Calculated properties

Q: What does r²SCAN+rVV10 give for K2PaTe3 (space group C2/m, no. 12)?
A: The K 3p orbital occupancy per atom is 6.0, the occupied K 3p band center relative to the valence band maximum is -14.30 eV, the Pa 6d orbital occupancy per atom is 2.5, the Pa 5f orbital occupancy per atom is 1.8, the occupied Pa 5f band center relative to the valence band maximum is -0.66 eV and the Te 5s orbital occupancy per atom is 1.7.

Q: What does DFT (r2SCAN) give for CsSrH2F (space group P4/mmm) (at 1 GPa) (remark: without LO-TO splitting)?
A: The ω_max(Γ) is 1121 cm^-1.

Task: estimate the hybrid DFT (HSE06) result for C on O's site in amorphous Si2N2O (remark: this method failed its lab check in oxides; a learned potential made the glass).
Answer: standard deviation over sites of the +2/+1 transition level above the valence band edge 0.83 eV, standard deviation over sites of the +1/0 transition level above the valence band edge 0.83 eV, standard deviation over sites of the 0/-1 transition level above the valence band edge 0.49 eV, standard deviation over sites of the -1/-2 transition level above the valence band edge 0.55 eV, standard deviation over sites of the +2/0 transition level above the valence band edge 0.77 eV and standard deviation over sites of the +1/-1 transition level above the valence band edge 0.55 eV

Task: estimate the r²SCAN+rVV10 result for IrS3Sn (space group P21/m, no. 11).
Answer: calculated band gap energy E_g of the free-standing monolayer 0.00 eV

Task: estimate the G0W0 with the Bethe-Salpeter equation (from r²SCAN) result for C8H8BNF2 (space group P21, no. 4).
Answer: calculated optical band gap (G0W0-BSE) 2.13 eV, energy of the lowest-lying direct excitonic state at the G₀W₀+BSE level 2.20 eV and calculated binding energy of the exciton associated with the optical gap 1.35 eV

Task: estimate the DFT (r2SCAN) result for the AgBGeO4(100) surface (space group I-4, no. 82) (12.1 Å thick).
Answer: surface ionization energy 5.42 eV

Q: What does r²SCAN+rVV10 with HSE06 band edges give for a HfSi(001) (Pnma)/Zn3Mo2O9(001) (P21/m) Schottky contact (remark: this method failed a lab check: a barrier's change between two metals on one substrate)?
A: The φ_Bn is 1.27 eV and the φ_Bp is 3.13 eV.

Task: estimate the DFT (PBEsol) result for CdTi (space group P4/nmm, no. 129) (face: (0 0 1)).
Answer: Wulff-shape surface energy Σγ_hkl A_hkl/ΣA_hkl 1.39 J m⁻², relative area of the most exposed facet family in the Wulff construction 24 %, particle flatness (Wulff model) 1.32, crystal elongation from the Wulff construction 1, degree of sphericity of the equilibrium crystal habit 0.94 and E_f of a 5 nm nanoparticle 0.117 eV/atom

Task: estimate the r²SCAN with spin–orbit coupling result for n-type carriers in Br2K4O (space group I4/mmm, no. 139).
Answer: thermoelectric power (TEP) at 900 K with doping of 1e+18 per cubic centimetre -527 μV/K, thermoelectric power (TEP) at 900 K with doping of 1e+19 per cubic centimetre -331 μV/K and thermoelectric power (TEP) at 900 K with doping of 1e+20 per cubic centimetre -151 μV/K

Task: estimate the optB86b-vdW result for Pt2Rh (space group P-3m1, no. 164).
Answer: density 18.37 g/cm3, decomposition energy ΔE_d (compound minus competing phases) 17 meV per atom and total density of states (TDOS) at E_F 2.00 per eV per atom

Task: estimate the DFT (r2SCAN) result for ScTiN2 (space group P4/mmm).
Answer: CIELAB lightness L* 49, redness (a*) 6, CIELAB b* -6 and CIELAB chroma C* 9

Q: What does r²SCAN+D3(BJ) give for the neutral point defect V_Cl (site 1 of 2) in Cl6KNa2Y (space group R3, no. 146) (30 atoms per supercell)?
A: The total spin magnetic moment of the cell is 1 μ_B and the max. atomic spin moment m_s is 0.146 μ_B.

Task: estimate the PBEsol+DMFT result for CoMnZn4 (space group P4/mmm, no. 123).
Answer: largest lasting magnetic moment of any d shell in the paramagnetic regime 2.776 μ_B and largest instantaneous d-electron local moment 3.089 μ_B

Q: What does r²SCAN+rVV10 give for a CsAgO(110) (I4/m)/ZnSe(110) (F-43m) junction?
A: The work of separation (WoS) is 0.285 J m⁻², the shortest film–substrate distance is 2.71 angstrom and the dipole-induced potential shift at the interface is -1.37 eV.

Q: What does r²SCAN+rVV10 with HSE06 band edges give for the Ho2O3(110) (Ia-3)/Dy2O3(110) (Ia-3) heterojunction (remark: 4f levels left out)?
A: The valence band discontinuity ΔE_v (positive if higher in Ho2O3) is -0.04 eV and the conduction band discontinuity ΔE_c (positive if higher in Ho2O3) is 0.01 eV.

Q: What does PET-MAD-S 1.6+D3(BJ) (machine-learned potential) give for C10H18Br2N4S2Sn (space group P-1, no. 2) (+2.4% strain along [010], no Poisson relaxation) (remark: doubtful: the cells may differ in a second way, such as a distortion that only some of them made, so their differences needn't come from the stated change)?
A: The E_strained − E_unstrained is 0.189 meV per atom.